First-principles data

We ran r2SCAN+rVV10 on NdPdBi in F-43m, No. 216 and found that its formation enthalpy is -1.07 eV per atom.
We ran DFT-r2SCAN on Ag2Au4Al in Cmmm, No. 65 and found that its electric field gradient Vzz at Ag is 1.53 ×10²¹ V/m², its EFG asymmetry parameter η at the Ag site is 0.74, its electric field gradient Vzz at Al is -0.50 ×10²¹ V/m², its EFG asymmetry parameter η at the Al site is 0.25, its Al quadrupolar coupling magnitude is 1.77 MHz and its position of the highest-frequency peak in the aluminum NQR spectrum is 0.524 MHz.
We ran DFT-HSE06 on CaPtSi in Pnma, No. 62 and found that its theoretical VBM–CBM gap is 0.00 eV.
We ran r2SCAN with HSE06's shift on melt-quenched amorphous AlSiON (19.7 at.% Al, 19.7 at.% Si, 43.6 at.% O and 17 at.% N) (remark: a learned potential made the glass) and found that its theoretical optical band gap Eg from the Tauc plot is 5.508 eV and its RI at 633 nm is 1.727.